First-principles data

- Ca1 Cu1 Ga1 Sr1 (space group Amm2): DFT-r2SCAN ħω_p 3.83 eV, root-mean-square Fermi velocity 4.72 ×10⁵ m/s, ρλ 17.2 ×10⁻¹⁶ Ω m², plasma frequency along the direction where it is lowest 2.04 eV, maximum plasma frequency 5.53 eV, product of resistivity and electron mean free path along the most favourable axis 9.19 ×10⁻¹⁶ Ω m²
- Ca1 O6 Se1 V1 (space group P-31c): DFT-r2SCAN compression modulus 120 GPa